DFT results

Nb₂V₅Mo₄ (P1̄)
functional: r2SCAN meta-GGA
average Bader volume per Nb atom: 16.4 Å³
average Bader volume per V atom: 12.4 Å³
average Bader volume per Mo atom: 17.4 Å³

YMgRu (P6̄2m)
functional: r2SCAN meta-GGA
average Bader volume per Y atom: 16.5 Å³
average Bader volume per Mg atom: 6.8 Å³
average Bader volume per Ru atom: 37.5 Å³

La₃Au₄Ga₄ (Immm)
functional: r2SCAN meta-GGA
average Bader volume per La atom: 22.8 Å³
average Bader volume per Au atom: 27.3 Å³
average Bader volume per Ga atom: 18.4 Å³

Rb2AgAuCl6 (I4/mmm)
functional: r2SCAN+rVV10
average Bader volume per Rb atom: 29.6 Å³
average Bader volume per Ag atom: 16.9 Å³
average Bader volume per Au atom: 18.2 Å³
average Bader volume per Cl atom: 29.9 Å³

Sr₂Cu₆ZnAl (C2/m)
functional: r2SCAN meta-GGA
average Bader volume per Sr atom: 20.1 Å³
average Bader volume per Cu atom: 19.3 Å³
average Bader volume per Zn atom: 19.5 Å³
average Bader volume per Al atom: 14.5 Å³

NaEuB₁₂ (Fm3̄m)
functional: r2SCAN meta-GGA
average Bader volume per Na atom: 8.9 Å³
average Bader volume per Eu atom: 17.6 Å³
average Bader volume per B atom: 9.7 Å³

CuScS2 (P2/m)
functional: r2SCAN meta-GGA
average Bader volume per Cu atom: 12.9 Å³
average Bader volume per Sc atom: 10.0 Å³
average Bader volume per S atom: 24.8 Å³

LaAgSe2 (P-421m)
functional: r2SCAN+rVV10
average Bader volume per Ag atom: 23.2 Å³
average Bader volume per La atom: 21.5 Å³
average Bader volume per Se atom: 32.6 Å³

RbLaSiSe₄ (P2₁)
functional: r2SCAN+rVV10
average Bader volume per Rb atom: 28.9 Å³
average Bader volume per La atom: 22.0 Å³
average Bader volume per Si atom: 7.8 Å³
average Bader volume per Se atom: 37.5 Å³

Ca₃MgTe₄ (Cmmm)
functional: r2SCAN+rVV10
average Bader volume per Ca atom: 14.5 Å³
average Bader volume per Mg atom: 7.3 Å³
average Bader volume per Te atom: 48.3 Å³

SrLa₂P (R3m)
functional: r2SCAN+rVV10
average Bader volume per Sr atom: 40.2 Å³
average Bader volume per La atom: 38.0 Å³
average Bader volume per P atom: 34.5 Å³

Ca5Ge3O (I4/mcm)
functional: r2SCAN meta-GGA
average Bader volume per Ca atom: 15.2 Å³
average Bader volume per Ge atom: 42.3 Å³
average Bader volume per O atom: 17.0 Å³

AgCuO₂ (C2/m)
functional: r2SCAN meta-GGA
average Bader volume per Ag atom: 16.1 Å³
average Bader volume per Cu atom: 9.5 Å³
average Bader volume per O atom: 11.2 Å³

La₇AsP₅ (Cmcm)
functional: r2SCAN+rVV10
average Bader volume per La atom: 24.6 Å³
average Bader volume per As atom: 39.6 Å³
average Bader volume per P atom: 32.3 Å³

C₁₀H₈CdN₂O₂S₂ (P2₁/c)
functional: r2SCAN+rVV10
average Bader volume per N atom: 9.6 Å³
average Bader volume per H atom: 6.1 Å³
average Bader volume per Cd atom: 16.5 Å³
average Bader volume per C atom: 10.7 Å³
average Bader volume per O atom: 15.0 Å³
average Bader volume per S atom: 27.6 Å³

BaMgPt2Si2 (P-3m1)
functional: r2SCAN meta-GGA
average Bader volume per Ba atom: 27.2 Å³
average Bader volume per Mg atom: 5.2 Å³
average Bader volume per Pt atom: 27.9 Å³
average Bader volume per Si atom: 17.3 Å³

AgMnAsS3 (P4322)
functional: r2SCAN meta-GGA
average Bader volume per Ag atom: 19.4 Å³
average Bader volume per Mn atom: 12.0 Å³
average Bader volume per As atom: 17.8 Å³
average Bader volume per S atom: 23.2 Å³

zirconium monogermanide (Pnma)
functional: r2SCAN meta-GGA
average Bader volume per Zr atom: 15.6 Å³
average Bader volume per Ge atom: 22.0 Å³

NiPtGa₆ (C2/m)
functional: r2SCAN meta-GGA
average Bader volume per Ni atom: 13.7 Å³
average Bader volume per Pt atom: 22.6 Å³
average Bader volume per Ga atom: 16.6 Å³

Ba₅IrAg₂ (C2/c)
functional: r2SCAN meta-GGA
average Bader volume per Ba atom: 37.5 Å³
average Bader volume per Ir atom: 41.7 Å³
average Bader volume per Ag atom: 50.8 Å³

CuMgMn3O8 (C2/m)
functional: r2SCAN+U
average Bader volume per Cu atom: 7.8 Å³
average Bader volume per Mg atom: 4.7 Å³
average Bader volume per Mn atom: 7.2 Å³
average Bader volume per O atom: 13.3 Å³

Na₄Sc₃SbSe₈ (R3̄m)
functional: r2SCAN meta-GGA
average Bader volume per Na atom: 9.6 Å³
average Bader volume per Sc atom: 11.0 Å³
average Bader volume per Sb atom: 20.7 Å³
average Bader volume per Se atom: 36.0 Å³

YAlSn2 (P4/mmm)
functional: r2SCAN meta-GGA
average Bader volume per Y atom: 16.5 Å³
average Bader volume per Al atom: 21.1 Å³
average Bader volume per Sn atom: 28.6 Å³

C₈H₆N₂O₅W (P1̄)
functional: r2SCAN+rVV10
average Bader volume per W atom: 13.3 Å³
average Bader volume per C atom: 10.3 Å³
average Bader volume per O atom: 18.9 Å³
average Bader volume per N atom: 13.3 Å³
average Bader volume per H atom: 5.7 Å³